[r2SCAN meta-GGA] Y2PtSi3 [P6/mmm]: mean vibrational wavenumber of the Y sublattice = 136 1/cm, mean vibrational wavenumber of the Pt sublattice = 109 1/cm, mean vibrational wavenumber of the Si sublattice = 307 1/cm
[r²SCAN+rVV10] ordered ZrSe0.5S1.5 [#12]: slope of Eg versus pressure = -114 meV/GPa, theoretical band gap volume deformation potential = 2.88 eV, theoretical V(∂Eg^dir/∂V) = 2.21 eV, bulk modulus B = 25.3 GPa